Ho(CH3ON)2(HCO2)3 in C2 / r2SCAN / largest longitudinal e 0.23 C/m² / largest longitudinal d 5.9 pC/N / largest shear d 9.1 pC/N / size of hydrostatic d 4.5 pC/N / largest longitudinal g 122 mV m/N / largest shear thickness coupling k2 1.9 %
Be2Rb2Si2O7 in No. 34 / r2SCAN / largest longitudinal e 0.05 C/m² / largest longitudinal d 0.2 pC/N / size of hydrostatic d 1.0 pC/N / largest longitudinal g 4.3 mV m/N / largest thickness coupling k2 0.0 % / largest shear thickness coupling k2 0.0 %
4H-SnSe2 / r2SCAN+rVV10 and r2SCAN / largest longitudinal e 0.07 C/m² / largest longitudinal d 3.8 pC/N / largest shear d 9.0 pC/N / size of hydrostatic d 1.3 pC/N / largest longitudinal g 30.5 mV m/N / largest thickness coupling k2 0.1 %
LuInO3 in P63cm / r2SCAN / largest longitudinal e 0.09 C/m² / largest longitudinal d 0.2 pC/N / largest shear d 0.2 pC/N / size of hydrostatic d 0.4 pC/N / largest longitudinal g 2.1 mV m/N / largest thickness coupling k2 0.0 %
VCu3Te2Se2 in No. 35 / r2SCAN / largest longitudinal e 0.20 C/m² / largest longitudinal d 4.4 pC/N / largest shear d 8.2 pC/N / size of hydrostatic d 1.6 pC/N / largest longitudinal g 52.1 mV m/N / largest thickness coupling k2 0.8 %
NbGaO4 in No. 30 / r2SCAN / largest longitudinal e 1.33 C/m² / largest longitudinal d 11.1 pC/N / largest shear d 28.0 pC/N / size of hydrostatic d 0.2 pC/N / largest longitudinal g 45.4 mV m/N / largest thickness coupling k2 2.4 %
Sr6Nb2O11 in P1 / r2SCAN / largest longitudinal e 0.18 C/m² / largest longitudinal d 2.0 pC/N / largest shear d 4.3 pC/N / size of hydrostatic d 0.2 pC/N / largest longitudinal g 13.4 mV m/N / largest thickness coupling k2 0.1 %
MnBi12O20 in No. 5 / r2SCAN+U and PBEsol+U / largest longitudinal e 1.32 C/m² / largest longitudinal d 26.4 pC/N / largest shear d 48.7 pC/N / size of hydrostatic d 10.4 pC/N / largest longitudinal g 66.0 mV m/N / largest thickness coupling k2 5.6 %
VNaO2F2 in No. 4 / r2SCAN / largest longitudinal e 2.97 C/m² / largest longitudinal d 31.4 pC/N / largest shear d 36.3 pC/N / size of hydrostatic d 11.7 pC/N / largest longitudinal g 105 mV m/N / largest thickness coupling k2 26.1 %
Cu3PSe4 in Pmn21 / r2SCAN / largest longitudinal e 0.08 C/m² / largest longitudinal d 1.0 pC/N / largest shear d 2.4 pC/N / size of hydrostatic d 0.1 pC/N / largest longitudinal g 8.6 mV m/N / largest thickness coupling k2 0.0 %
Mg2Ag3SbO6 in No. 151 / r2SCAN / largest longitudinal e 0.00 C/m² / largest longitudinal d 0.0 pC/N / largest shear d 0.0 pC/N / size of hydrostatic d 0.0 pC/N / largest longitudinal g 0.0 mV m/N / largest thickness coupling k2 0.0 %
MgZnS2 in P3m1 / r2SCAN / largest longitudinal e 0.36 C/m² / largest longitudinal d 5.7 pC/N / largest shear d 10.5 pC/N / size of hydrostatic d 0.2 pC/N / largest longitudinal g 82.2 mV m/N / largest thickness coupling k2 1.6 %
Ga2BaSiSe6 in No. 1 / r2SCAN+rVV10 and r2SCAN / largest longitudinal e 0.68 C/m² / largest longitudinal d 15.2 pC/N / largest shear d 30.9 pC/N / size of hydrostatic d 6.4 pC/N / largest longitudinal g 131 mV m/N / largest thickness coupling k2 5.3 %
BeHgS2 in No. 31 / r2SCAN / largest longitudinal e 0.34 C/m² / largest longitudinal d 4.6 pC/N / largest shear d 11.4 pC/N / size of hydrostatic d 2.2 pC/N / largest longitudinal g 39.9 mV m/N / largest thickness coupling k2 0.7 %
ordered InSe0.75S0.25 in No. 186 / r2SCAN+rVV10 and r2SCAN / largest longitudinal e 0.01 C/m² / largest longitudinal d 0.4 pC/N / largest shear d 0.6 pC/N / size of hydrostatic d 0.2 pC/N / largest longitudinal g 5.6 mV m/N / largest thickness coupling k2 0.0 %
rhombohedral BiAlO3 in R3c / r2SCAN / largest longitudinal e 5.97 C/m² / largest longitudinal d 70.1 pC/N / largest shear d 138 pC/N / size of hydrostatic d 26.8 pC/N / largest longitudinal g 84.9 mV m/N / largest thickness coupling k2 35.6 %